First-principles data

r2SCAN+rVV10 with HSE06 band edges predicts that Pmc21 AlGaN2(100) [wurtzite (11-20)] on Pbca HfO2(011), fit 2 has a valence band offset ΔE_v (positive if lower in HfO2) of 1.91 eV and a conduction band offset ΔE_c (positive if lower in HfO2) of 0.294 eV.
r2SCAN with HSE06 band edges predicts that F_O in MgGe2O5 [P-1] (site 2i at 0.12 0.95 0.25, in the growth that favours it most) (remark: further charges may be stable) has a formation energy ΔE_f with the Fermi level at the center of the bandgap of 0.00 eV.
r2SCAN predicts that the 119Sn Mössbauer spectrum of Y3Ag4SnS8 [R-3m] has a chemical isomer shift of tin relative to SnO2 or CaSnO3 of 2.76 mm/s, a Mössbauer quadrupole splitting of tin of -0.06 mm/s, an electric field gradient (EFG) V_zz at tin nuclei of 0.73 ×10²¹ V/m² and an EFG asymmetry parameter η at the Sn site of 0.00.
HSE06 predicts that BaSrPb2S4 [P2/m] (on the lattice of BaSrPb2Se4) has a calculated lowest direct bandgap of 2.464 eV.
r2SCAN+rVV10 gives Al2GeCl8 [C2/m] a ΔE_hull of 46 meV/atom, a cohesive energy of the solid of 3.57 eV per atom and a ρ of 2.30 g/cm^3.
r2SCAN gives MnZnCo2Se4 [P-42m] (remark: doubtful: the cells may be in different spin or electronic states, so their differences needn't come from the stated change) a magnetic moment per atom of 1.37 Bohr magnetons per atom.
r2SCAN predicts that Y3ZnC [Pm-3m] has an average QTAIM atomic volume of Y of 18.4 Å^3, an average QTAIM atomic volume of Zn of 41.5 Å^3 and an average QTAIM atomic volume of C of 19.9 Å^3.
r2SCAN gives ZrMn2 [P6_3/mmc] a highest magnetic moment on any atom of 3.42 μB, a μ_0M of 0.00 T, a spin polarization ratio at the Fermi energy (absolute value) of 0.00 % and a ferromagnetic stabilization energy relative to the lowest competing magnetic order of -149 meV per magnetic atom.
r2SCAN predicts that Sn3Se4 [C2/m] (remark: without LO-TO splitting) has a highest-frequency Γ mode without LO–TO splitting of 188 1/cm.
revTPSS gives WS2 [Pa-3] (remark: doubtful: it includes the strain energy of another functional's geometry) an E − E_2H of 749.1 meV/atom.
r2SCAN with HSE06 band edges gives V_Al in TlAlGeS3 [P2_1/m] (in the growth that favours it most) (remark: further charges may be stable) a formation energy at the VBM for charge state +1 of 2.52 eV, a formation energy at the VBM for charge state 0 of 1.83 eV, a formation energy at the VBM for charge state -1 of 1.84 eV and a formation energy at the VBM for charge state -3 of 2.11 eV.
r2SCAN predicts that IrZn3 [I4/mmm] has an Ir 5d orbital occupancy per atom of 8.7, an E_F-referenced center of mass of the occupied Ir 5d partial DOS of -2.78 eV, a Zn 3d orbital occupancy per atom of 10 and an E_F-referenced center of mass of the occupied Zn 3d partial DOS of -7.80 eV.
r2SCAN predicts that Sc3VO7 [C222_1] has a Sc 3d orbital occupancy per atom of 1.2, a normalized first moment of the occupied Sc 3d projected density of states about the VBM of -2.51 eV, a V 3d orbital occupancy per atom of 2.8, a normalized first moment of the occupied V 3d projected density of states about the VBM of -4.12 eV, an O 2p orbital occupancy per atom of 4.9 and a normalized first moment of the occupied O 2p projected density of states about the VBM of -2.33 eV.
rVV10 gives monoclinic tetrathiafulvalene (C6H4S4) (+0.5% biaxial strain in the (001) plane) (remark: doubtful) an effective mass of electrons of 1.53 m0.
r2SCAN with HSE06 band edges predicts that V_B in rhombohedral B4C (site 18h at 0.17 0.83 0.14) has a luminescence band width at room temperature for capture of a hole by the defect with charge -1 of 0.35 eV.
r2SCAN predicts that Lu11Y5O24 [C2] has an elastic tensor component C11 of 261 GPa, an elastic tensor component C12 of 119 GPa, an elastic tensor component C13 of 98.6 GPa, an elastic tensor component C22 of 240 GPa, an elastic tensor component C23 of 120 GPa and an elastic tensor component C33 of 261 GPa.
r2SCAN shifted to the HSE06 gap gives NaEuPO4 [Cmcm] a calculated E_onset − E_g of 0.49 eV, a direct absorption onset at α = 10 μm⁻¹ of 3.33 eV, a direct-transition absorption coefficient α(589 nm) of 0.00 per μm and a theoretical maximum power conversion efficiency of a 0.5 μm thick solar cell from direct absorption of 6.1 %.
r2SCAN gives the (110) MgRh4 surface [I4/m] (terminated by half a plane of Mg, with Rh beneath) a perpendicular relaxation of the outermost magnesium atoms away from the slab's central plane of -0.06 Å.
LDA gives Co8Mn3FeGa4 [Pm-3m] a calculated band gap of 0.00 eV.
LDA predicts that CoNi2 [I4/mmm] (-1% biaxial strain in the (001) plane) has a magnetic moment per atom of 1.01 Bohr magnetons per atom.
r2SCAN gives ScPd2ZnGa2 [P-3m1] a free-carrier plasma frequency of 5.63 eV, a v_F,rms of 6.55 ×10⁵ m/s, a bulk resistivity × electron mean free path of 10.6 ×10⁻¹⁶ Ω m², a plasma frequency along the direction where it is lowest of 5.18 eV, a largest intraband plasma frequency of 5.84 eV and a resistivity × MFP along the best axis of 10.1 ×10⁻¹⁶ Ω m².
r2SCAN+rVV10 gives TiCoAl [I4mm] a D(E) averaged from about 0.2 eV below to about 0.2 eV above E_F of 0.913 states/eV per atom, an average band velocity magnitude at E_F of 2.226 10⁵ m/s, a Drude plasma energy ħω_p averaged over directions of 3.398 eV, a basal-plane Drude plasma energy ħω_p of 3.300 eV, a Drude plasma energy ħω_p along the c axis of 3.587 eV and a bulk resistivity × MFP, directional mean of 13.00 10⁻¹⁶ Ω m².
r2SCAN gives YBiO3 [R-3] an O 2p orbital occupancy per atom of 5.0 and a normalized first moment of the occupied O 2p projected density of states about the VBM of -2.31 eV.
PBEsol predicts that TiAlSi [Cmcm] has a minimum optical phonon frequency ω_min at the Γ point (imaginary modes negative) of 172.4 1/cm, an electron-phonon coupling constant λ of 0.262 and a mean free path of electrons at room temperature of 10.81 nm.